Simulation summary

Task: estimate the rVV10 result for Ge7S8Sn (space group Cm).
Answer: unit cell volume 726.8 Å³, number of formula units Z 2 and volume per atom 22.71 Å³

Task: estimate the r2SCAN result for RhSrZn (space group Imma).
Answer: unit cell volume (Z = 4) 235.6 Å³

Q: What does r2SCAN give for B2O6Rb2Th (space group R-3m)?
A: The unit cell volume (hexagonal axes) is 516.5 Å³, the number of formula units Z is 3 and the volume per atom is 15.65 Å³.

Task: estimate the GFN1-xTB (tight binding) result for ordered Sn0.5Ge0.5 (space group C2/m).
Answer: unit cell volume 158.1 Å³, number of atoms in the cell 8 and volume per atom 19.77 Å³

Q: What does LDA give for Cd6S5Se (space group P3m1)?
A: The unit cell volume is 299.0 Å³ and the number of formula units Z is 1.

Task: estimate the rigid-ion Morse (force field) result for Ti2SnO6 (space group C222).
Answer: unit cell volume (18 atoms) 372.7 Å³

Task: estimate the PBEsol result for Zr2MoN2 (space group P4/nmm).
Answer: unit cell volume 126.3 Å³ and number of atoms in the cell 10

Q: What does PBEsol give for Sr2PbO4-type Cd2O4Sn?
A: The unit cell volume is 177.0 Å³, the number of formula units Z is 2 and the volume per atom is 12.64 Å³.

Task: estimate the r2SCAN result for B5CN4 (space group R3m).
Answer: unit cell volume (hexagonal axes) 361.2 Å³, number of formula units Z 6 and volume per atom 6.020 Å³

Q: What does HSE06+D3 give for Br6CdHf (space group R-3)?
A: The unit cell volume (hexagonal axes, Z = 3) is 680.6 Å³.

Task: estimate the r2SCAN+D3(BJ)-ATM result for Sc4Pd3Au (space group Pm).
Answer: unit cell volume 149.8 Å³, number of formula units Z 1 and volume per atom 18.73 Å³

Q: What does PET-OMAD-S (machine-learned potential) give for Al2AsGa6P7 (space group P3m1)?
A: The unit cell volume is 328.1 Å³ and the number of formula units Z is 1.

Q: What does PET-OMat-S (machine-learned potential) give for AsCu3SSe3 (space group R3m)?
A: The unit cell volume (hexagonal axes) is 490.9 Å³ and the number of formula units Z is 3.

Task: estimate the MACE-MPA-0 (machine-learned potential) result for ordered Sc0.25In0.5Al0.25N (space group P4mm).
Answer: unit cell volume 93.58 Å³, number of atoms in the cell 8 and volume per atom 11.70 Å³

Q: What does SCAN+rVV10 give for Ti2VMo2 (space group R-3m)?
A: The unit cell volume (hexagonal axes) is 228.6 Å³, the number of formula units Z is 3 and the volume per atom is 15.24 Å³.

Q: What does r2SCAN give for Co3Ge2Mn (space group Pmma)?
A: The unit cell volume is 144.5 Å³, the number of atoms in the cell is 12 and the volume per atom is 12.04 Å³.

Q: What does LDA give for Ga3AlN3As (space group P3m1)?
A: The unit cell volume is 104.9 Å³ and the number of atoms in the cell is 8.

Q: What does r2SCAN give for OV (space group P4/nmm)?
A: The unit cell volume (4 atoms) is 35.13 Å³.

Task: estimate the r2SCAN result for AlGeLa2Pt6 (space group C2/m).
Answer: unit cell volume (Z = 2) 409.0 Å³

Q: What does PBE give for CdZnSSe (space group R3m)?
A: The unit cell volume (hexagonal axes) is 295.6 Å³ and the number of formula units Z is 3.

Task: estimate the PBEsol result for Y3AlN4 (space group P-43m).
Answer: unit cell volume (Z = 1) 126.0 Å³

Task: estimate the HSE06 result for BMg3N3 (space group P4/mmm).
Answer: unit cell volume 74.52 Å³, number of atoms in the cell 7 and volume per atom 10.65 Å³

Task: estimate the r2SCAN+SOC result for ordered W0.75Mo1.25Ta (space group Imm2).
Answer: unit cell volume 392.8 Å³, number of atoms in the cell 24 and volume per atom 16.37 Å³

Q: What does r2SCAN give for Br4Cl2InLiNa2 (space group P1)?
A: The unit cell volume (10 atoms) is 280.6 Å³.

Q: What does r2SCAN give for Al2CeN3 (space group Cmc2_1)?
A: The unit cell volume is 312.0 Å³ and the number of formula units Z is 4.

Q: What does r2SCAN+rVV10 give for AgTe5 (space group P-1)?
A: The unit cell volume (12 atoms) is 355.0 Å³.

Task: estimate the PET-OMat-S (machine-learned potential) result for S4SnTi (space group Cmmm).
Answer: unit cell volume 262.5 Å³, number of atoms in the cell 12 and volume per atom 21.87 Å³

Q: What does PET-OMAD-S+D3(BJ) (machine-learned potential) give for S4SeTi (space group P2/m) (remark: doubtful: it relaxed to a cell whose proportions differ from the given one's by over 8%)?
A: The unit cell volume (Z = 1) is 109.4 Å³ and the volume per atom is 18.24 Å³.

Task: estimate the r2SCAN result for OsTa2Tc2Zr (space group Pmma).
Answer: unit cell volume (Z = 2) 197.5 Å³ and volume per atom 16.46 Å³

Q: What does r2SCAN give for IrNbTa2 (space group Fm-3m)?
A: The unit cell volume is 266.6 Å³, the number of atoms in the cell is 16 and the volume per atom is 16.66 Å³.

Task: estimate the PET-OMAD-S (machine-learned potential) result for HfN3NbZr (space group Imm2).
Answer: unit cell volume (Z = 2) 134.7 Å³

Task: estimate the r2SCAN result for L10 IrV.
Answer: unit cell volume 27.41 Å³ and number of formula units Z 1